Computed values

According to r²SCAN+rVV10, GeSiSe3 (C2/m) has a main component V_zz of the EFG tensor at Ge of -7.08 ×10²¹ V/m², a (V_xx − V_yy)/V_zz at the Ge site of 0.24, an absolute value of eQV_zz/h at the germanium nucleus of 33.6 MHz, a highest ν_NQR(Ge) of 5.57 MHz, a main component V_zz of the EFG tensor at Si of -1.41 ×10²¹ V/m² and a (V_xx − V_yy)/V_zz at the Si site of 0.28. At the r2SCAN level, ZnGa5Al4 (I4) shows a main component V_zz of the EFG tensor at Zn of 0.84 ×10²¹ V/m², a (V_xx − V_yy)/V_zz at the Zn site of 0.00, an absolute value of eQV_zz/h at the zinc nucleus of 2.48 MHz, a highest ν_NQR(Zn) of 0.743 MHz, a main component V_zz of the EFG tensor at Al of -1.40 ×10²¹ V/m² and a (V_xx − V_yy)/V_zz at the Al site of 0.54. At the r2SCAN level, VFe2Se4 (Cm) shows a main component V_zz of the EFG tensor at V of -1.75 ×10²¹ V/m², a (V_xx − V_yy)/V_zz at the V site of 0.49, an absolute value of eQV_zz/h at the vanadium nucleus of 2.20 MHz and a highest ν_NQR(V) of 0.461 MHz. According to r2SCAN, W2AgLuO8 (C2/m) has a main component V_zz of the EFG tensor at Ag of -8.15 ×10²¹ V/m², a (V_xx − V_yy)/V_zz at the Ag site of 0.42, a main component V_zz of the EFG tensor at Lu of -12.9 ×10²¹ V/m², a (V_xx − V_yy)/V_zz at the Lu site of 0.25, an absolute value of eQV_zz/h at the lutetium nucleus of 1087 MHz and a highest ν_NQR(Lu) of 231 MHz. At the r2SCAN level, PdYAs (P63/mmc) shows a main component V_zz of the EFG tensor at Y of 0.31 ×10²¹ V/m², a (V_xx − V_yy)/V_zz at the Y site of 0.00, a main component V_zz of the EFG tensor at As of -5.99 ×10²¹ V/m², a (V_xx − V_yy)/V_zz at the As site of 0.00, an absolute value of eQV_zz/h at the arsenic nucleus of 45.0 MHz and a highest ν_NQR(As) of 22.5 MHz. According to r2SCAN, Sn3MgBa2 (Cm) has a main component V_zz of the EFG tensor at Mg of 2.29 ×10²¹ V/m², a (V_xx − V_yy)/V_zz at the Mg site of 0.09, an absolute value of eQV_zz/h at the magnesium nucleus of 11.0 MHz and a highest ν_NQR(Mg) of 3.30 MHz. According to r2SCAN, SrLa2H8 (Immm) has a main component V_zz of the EFG tensor at Sr of 2.17 ×10²¹ V/m², a (V_xx − V_yy)/V_zz at the Sr site of 0.42, an absolute value of eQV_zz/h at the strontium nucleus of 16.0 MHz, a highest ν_NQR(Sr) of 2.63 MHz, a main component V_zz of the EFG tensor at La of -5.52 ×10²¹ V/m² and a (V_xx − V_yy)/V_zz at the La site of 0.20. At the r2SCAN level, Ca2AgCs3F9 (C2/m) shows a main component V_zz of the EFG tensor at Ag of 25.4 ×10²¹ V/m², a (V_xx − V_yy)/V_zz at the Ag site of 0.02, a main component V_zz of the EFG tensor at Ca of 0.98 ×10²¹ V/m², a (V_xx − V_yy)/V_zz at the Ca site of 0.14, an absolute value of eQV_zz/h at the calcium nucleus of 0.969 MHz and a highest ν_NQR(Ca) of 0.207 MHz. At the r2SCAN level, La2Mg2Ru (C2/c) shows a main component V_zz of the EFG tensor at La of 13.4 ×10²¹ V/m², a (V_xx − V_yy)/V_zz at the La site of 0.22, an absolute value of eQV_zz/h at the lanthanum nucleus of 66.9 MHz, a highest ν_NQR(La) of 14.3 MHz, a main component V_zz of the EFG tensor at Mg of -1.16 ×10²¹ V/m² and a (V_xx − V_yy)/V_zz at the Mg site of 0.80. At the r²SCAN+U level, RhNiBa2O6 (Fm-3m) shows a main component V_zz of the EFG tensor at Ba of 0.69 ×10²¹ V/m², a (V_xx − V_yy)/V_zz at the Ba site of 0.00, an absolute value of eQV_zz/h at the barium nucleus of 3.93 MHz, a highest ν_NQR(Ba) of 1.96 MHz, a main component V_zz of the EFG tensor at Ni of -0.12 ×10²¹ V/m² and a (V_xx − V_yy)/V_zz at the Ni site of 0.00. At the r²SCAN+rVV10 level, YKFr2Br6 (Fm-3m) shows a main component V_zz of the EFG tensor at Fr of 0.00 ×10²¹ V/m², a main component V_zz of the EFG tensor at K of 0.00 ×10²¹ V/m², a main component V_zz of the EFG tensor at Y of 0.00 ×10²¹ V/m², a main component V_zz of the EFG tensor at Br of 6.12 ×10²¹ V/m², a (V_xx − V_yy)/V_zz at the Br site of 0.00 and an absolute value of eQV_zz/h at the bromine nucleus of 45.7 MHz. According to r2SCAN, Hf2SiP3 (P-4m2) has a main component V_zz of the EFG tensor at Hf of -6.02 ×10²¹ V/m², a (V_xx − V_yy)/V_zz at the Hf site of 0.41, an absolute value of eQV_zz/h at the hafnium nucleus of 490 MHz, a highest ν_NQR(Hf) of 103 MHz, a main component V_zz of the EFG tensor at Si of -8.22 ×10²¹ V/m² and a (V_xx − V_yy)/V_zz at the Si site of 0.00. At the r²SCAN+U level, UPb2RbBr8 (P2/m) shows a main component V_zz of the EFG tensor at Rb of 1.16 ×10²¹ V/m², a (V_xx − V_yy)/V_zz at the Rb site of 0.68, an absolute value of eQV_zz/h at the rubidium nucleus of 3.74 MHz, a highest ν_NQR(Rb) of 2.01 MHz, a main component V_zz of the EFG tensor at Pb of -7.89 ×10²¹ V/m² and a (V_xx − V_yy)/V_zz at the Pb site of 0.80. According to r²SCAN+U, Tutton's salt Cs2Fe(SO4)2·6H2O has a main component V_zz of the EFG tensor at S of -0.67 ×10²¹ V/m², a (V_xx − V_yy)/V_zz at the S site of 0.77, an absolute value of eQV_zz/h at the sulfur nucleus of 1.12 MHz and a highest ν_NQR(S) of 0.612 MHz. At the r2SCAN level, IrPb2SrO6 (P21/c) shows a main component V_zz of the EFG tensor at Sr of -8.17 ×10²¹ V/m², a (V_xx − V_yy)/V_zz at the Sr site of 0.36, an absolute value of eQV_zz/h at the strontium nucleus of 60.3 MHz, a highest ν_NQR(Sr) of 9.94 MHz, a main component V_zz of the EFG tensor at Pb of -7.45 ×10²¹ V/m² and a (V_xx − V_yy)/V_zz at the Pb site of 0.90. At the r²SCAN+rVV10 level, Ba3CaP2Cl2 (Cm) shows a main component V_zz of the EFG tensor at Ca of 2.74 ×10²¹ V/m², a (V_xx − V_yy)/V_zz at the Ca site of 0.11, an absolute value of eQV_zz/h at the calcium nucleus of 2.70 MHz and a highest ν_NQR(Ca) of 0.579 MHz. According to r²SCAN+U, WCoYNaO6 (P21) has a main component V_zz of the EFG tensor at Co of 9.88 ×10²¹ V/m², a (V_xx − V_yy)/V_zz at the Co site of 0.23, an absolute value of eQV_zz/h at the cobalt nucleus of 100 MHz, a highest ν_NQR(Co) of 21.4 MHz, a main component V_zz of the EFG tensor at W of 7.36 ×10²¹ V/m² and a (V_xx − V_yy)/V_zz at the W site of 0.70. At the r²SCAN+rVV10 level, UCdBa2S6 (C2/m) shows a main component V_zz of the EFG tensor at U of 6.89 ×10²¹ V/m² and a (V_xx − V_yy)/V_zz at the U site of 0.96. According to r²SCAN+rVV10, Cs3AsO3S (P21/m) has a main component V_zz of the EFG tensor at As of 5.07 ×10²¹ V/m², a (V_xx − V_yy)/V_zz at the As site of 0.23, an absolute value of eQV_zz/h at the arsenic nucleus of 38.1 MHz, a highest ν_NQR(As) of 19.2 MHz, a main component V_zz of the EFG tensor at S of 17.8 ×10²¹ V/m² and a (V_xx − V_yy)/V_zz at the S site of 0.01. According to r2SCAN, NiRhGa2 (P4/mmm) has a main component V_zz of the EFG tensor at Ni of 1.37 ×10²¹ V/m², a (V_xx − V_yy)/V_zz at the Ni site of 0.00, an absolute value of eQV_zz/h at the nickel nucleus of 5.37 MHz, a highest ν_NQR(Ni) of 2.69 MHz, a main component V_zz of the EFG tensor at Rh of 4.39 ×10²¹ V/m² and a (V_xx − V_yy)/V_zz at the Rh site of 0.00. At the r2SCAN level, Rh2KP2 (I4/mmm) shows a main component V_zz of the EFG tensor at K of -1.13 ×10²¹ V/m², a (V_xx − V_yy)/V_zz at the K site of 0.00, an absolute value of eQV_zz/h at the potassium nucleus of 1.64 MHz, a highest ν_NQR(K) of 0.821 MHz, a main component V_zz of the EFG tensor at Rh of 1.80 ×10²¹ V/m² and a (V_xx − V_yy)/V_zz at the Rh site of 0.00. According to r2SCAN, Ga2ZnCu4Ti (P4/mmm) has a main component V_zz of the EFG tensor at Ti of 1.11 ×10²¹ V/m², a (V_xx − V_yy)/V_zz at the Ti site of 0.00, an absolute value of eQV_zz/h at the titanium nucleus of 6.61 MHz, a highest ν_NQR(Ti) of 1.42 MHz, a main component V_zz of the EFG tensor at Cu of -1.01 ×10²¹ V/m² and a (V_xx − V_yy)/V_zz at the Cu site of 0.36. According to r2SCAN, tetragonal double perovskite WCaSr2O6 has a main component V_zz of the EFG tensor at Sr of -8.51 ×10²¹ V/m², a (V_xx − V_yy)/V_zz at the Sr site of 0.00, an absolute value of eQV_zz/h at the strontium nucleus of 62.7 MHz, a highest ν_NQR(Sr) of 10.5 MHz, a main component V_zz of the EFG tensor at Ca of -0.54 ×10²¹ V/m² and a (V_xx − V_yy)/V_zz at the Ca site of 0.00. At the r²SCAN+rVV10 level, ReK2S4 (P21/m) shows a main component V_zz of the EFG tensor at Re of -5.08 ×10²¹ V/m², a (V_xx − V_yy)/V_zz at the Re site of 0.64, an absolute value of eQV_zz/h at the rhenium nucleus of 238 MHz and a highest ν_NQR(Re) of 66.9 MHz.